First-principles data

LDA run on ordered AlSb0.5As0.5 (P-4m2) finished: energy of mixing from AlAs and AlSb in the F-43m structure = 32.33 meV/atom